{"formula": "vanadium diselenide", "sg": "P63mc, hexagonal", "xc": "vdW-DF2", "remark": "another spin order may be lower", "total magnetic moment [μB per formula unit]": 0.99}
{"formula": "Ca2Cd2N", "sg": "P-3m1, trigonal", "xc": "DFT (PBE)", "total magnetic moment [μB per formula unit]": 0.00}
{"formula": "rubidium germanium chloride", "sg": "P21/m, monoclinic", "xc": "DFT (r2SCAN)", "total magnetic moment [μB per formula unit]": 0.00}
{"formula": "Sn2O(PO4)2", "sg": "Pnma", "xc": "DFT (r2SCAN)", "total magnetic moment [μB per formula unit]": 0.00}
{"formula": "La3P2Pd3Zn", "sg": "P63/mmc, hexagonal", "xc": "DFT (r2SCAN)", "total magnetic moment [μB per formula unit]": 0.00}
{"formula": "Zr3TiIn2", "sg": "Cmmm", "xc": "DFT (r2SCAN)", "total magnetic moment [μB per formula unit]": 0.00}
{"formula": "F2NiO6S2", "sg": "P-3, trigonal", "xc": "r²SCAN+U+rVV10", "total magnetic moment [μB per formula unit]": 2.00}
{"formula": "In2SiTe5", "sg": "Cc, monoclinic", "xc": "r²SCAN+rVV10", "total magnetic moment [μB per formula unit]": 0.00}
{"formula": "HfN6Zr5", "sg": "C2/m, monoclinic", "xc": "DFT (r2SCAN)", "total magnetic moment [μB per formula unit]": 0.00}
{"formula": "In3S", "sg": "R-3m", "xc": "r²SCAN+rVV10", "total magnetic moment [μB per formula unit]": 0.00}
{"formula": "TaIrSi", "sg": "F-43m", "xc": "r²SCAN+rVV10", "total magnetic moment [μB per formula unit]": 0.00}
{"formula": "Cu3Fe4LaO12", "sg": "Im-3, cubic", "xc": "r²SCAN+U", "total magnetic moment [μB per formula unit]": 0.00}
{"formula": "CrSb3Se8", "sg": "R-3m", "xc": "vdW-DF-C09", "remark": "another spin order may be lower", "total magnetic moment [μB per formula unit]": 1.93}
{"formula": "potassium pentafluoromanganate(III)", "sg": "P4/mmm, tetragonal", "xc": "hybrid DFT (HSE06)", "remark": "not the ground state", "total magnetic moment [μB per formula unit]": 4.0}
{"formula": "TiGe2O6", "sg": "P42/mnm", "xc": "hybrid DFT (HSE06)", "total magnetic moment [μB per formula unit]": 0.00}
{"formula": "AlB2V2", "sg": "Cmmm, orthorhombic", "xc": "DFT (PBEsol)", "total magnetic moment [μB per formula unit]": 0.77}
{"formula": "As2F13HHg", "sg": "P21/c, monoclinic", "xc": "DFT (r2SCAN)", "total magnetic moment [μB per formula unit]": 0.00}
{"formula": "quadruple perovskite Cu3Mn4O12Th", "xc": "r²SCAN+U", "total magnetic moment [μB per formula unit]": 11.0}
{"formula": "Au4BaBiCa2", "sg": "Pmmm, orthorhombic", "xc": "DFT (r2SCAN)", "total magnetic moment [μB per formula unit]": 0.00}
{"formula": "PtF4", "sg": "Fdd2", "xc": "r²SCAN+rVV10", "total magnetic moment [μB per formula unit]": 0.00}
{"formula": "OZn3", "sg": "P2221, orthorhombic", "xc": "DFT (r2SCAN)", "total magnetic moment [μB per formula unit]": 0.00}
{"formula": "copper diselenite", "sg": "C2/c, monoclinic", "xc": "rVV10", "remark": "not the ground state", "total magnetic moment [μB per formula unit]": 1.00}
{"formula": "O6PdPt2Zn", "sg": "Cmmm, orthorhombic", "xc": "DFT (r2SCAN)", "total magnetic moment [μB per formula unit]": 0.00}
{"formula": "Ag2As2CaSr", "sg": "P-3m1, trigonal", "xc": "hybrid DFT (HSE06)", "total magnetic moment [μB per formula unit]": 0.00}